Within r2SCAN+rVV10, trigonal I6 Pb1 Th1 in P-31c, trigonal is found to have an isochoric heat capacity (50 K) of 142.4 J/(mol K), an isochoric heat capacity (100 K) of 180.0 J/(mol K), an isochoric heat capacity (200 K) of 194.4 J/(mol K), an isochoric heat capacity (298 K) of 196.8 J/(mol K), an isochoric heat capacity (600 K) of 199.2 J/(mol K) and an isochoric heat capacity (1000 K) of 199.2 J/(mol K).
a-Nb–Hf–O (22.5 at.% Nb, 7.1 at.% Hf and 70.4 at.% O) was studied in r2SCAN+rVV10 (remark: a learned potential made the glass), where its vibrational entropy at 300 K equals 2.37 k_B per atom and its zero-point energy equals 71.2 meV/atom.
a-Al–Si–K–Sr–O (14.6 at.% Al, 14.6 at.% Si, 10.4 at.% K, 2.1 at.% Sr and 58.3 at.% O) was studied in r2SCAN+rVV10 (remark: a learned potential made the glass; the cells have voids), where its vibrational entropy at 300 K equals 2.19 k_B per atom and its zero-point energy equals 86.4 meV/atom.
Ni13In9 alloyed with Fe at 4 of 13 Ni positions and Zn at 4 of 9 In positions was studied in r²SCAN (remark: it fails the test of stability), where its volume change on forming from the elements equals -8.42 %, its heat of formation equals -0.0543 eV/atom and its energy above competing phases equals 0.13 eV/atom.
Within r²SCAN, Zn4Ga4Al in I4/mmm is found to have an energy above hull of 95 meV/atom, a cohesive energy of 2.22 eV/atom, a states at Fermi level of 0.33 per eV per atom, an unenhanced Sommerfeld coefficient of 6.93 mJ/(mol K²) and a density of 6.60 g/cm³.
MgFe4Pt5 in P4/mmm was studied in r²SCAN, where its energy above hull equals 22 meV/atom, its cohesive energy equals 5.31 eV/atom, its states at Fermi level equals 0.57 per eV per atom, its unenhanced Sommerfeld coefficient equals 13.3 mJ/(mol K²), its density equals 14.3 g/cm³ and its formation energy with spin-orbit coupling equals -0.415 eV/atom.
Within r2SCAN+rVV10, Ba2PdS3 in Immm is found to have an energy above hull of 51 meV/atom, a cohesive energy of 4.76 eV/atom, a states at Fermi level of 0.31 per eV per atom, an unenhanced Sommerfeld coefficient of 4.44 mJ/(mol K²) and a density of 4.93 g/cm³.
cubic Ag1 Cu4 Ti1 in F-43m, cubic was studied in r2SCAN, harmonic, where its ratio of the lowest phonon gap's upper edge to its lower (1 if there is no gap) by r2SCAN equals 1.07, its zero-point energy by r2SCAN equals 30.9 meV per atom and its vibrational entropy at 298 K by r2SCAN equals 199.8 J/(mol K).
Within PBEsol+DMFT, a (110) slab of cubic Cr1 Fe2 V1 in F-43m, cubic (4.0 Å thick film) is found to have an electronic heat capacity coefficient γ of 53.08 mJ/(mol K²).
hexagonal Al1 Mg2 Ru1 in P6_3/mmc, hexagonal was studied in PBEsol+DMFT, where its electronic heat capacity coefficient γ equals 3.980 mJ/(mol K²).
tetragonal Rh1 Si1 Ta4 in I422, tetragonal was studied in PBEsol+DMFT, where its electronic heat capacity coefficient γ equals 12.762 mJ/(mol K²).
tetragonal Hf1 Sb3 Sc2 in I4/mmm, tetragonal was studied in r2SCAN+rVV10, where its energy above hull equals 48 meV/atom, its cohesive energy equals 4.84 eV/atom, its states at Fermi level equals 0.33 per eV per atom, its unenhanced Sommerfeld coefficient equals 4.62 mJ/(mol K²), its density equals 7.11 g/cm³ and its formation energy with spin-orbit coupling equals -0.924 eV/atom.